Computed values

We ran r2SCAN+rVV10 on Rb₂CuNiCl₆ [Cmmm, no. 65] and found that its unit cell volume is 454.0 Å³ and its number of formula units Z is 2.
We ran PET-MAD-S 1.6 (machine-learned potential) on MgTi2Ga2 [P4/mbm] and found that its volume of the conventional unit cell (10 atoms) is 168.6 Å³.